PBEsol gives In6Al3GaP10 [Pm] (-1.5% biaxial strain in the (100) plane) a mean electron effective mass of 0.16 m_e.
r²SCAN+rVV10 predicts that K2LiInAs2 [Cmce] has a mean phonon frequency (K) of 114 cm-1, a mean phonon frequency (Li) of 286 cm-1, a mean phonon frequency (In) of 120 cm-1 and a mean phonon frequency (As) of 133 cm-1.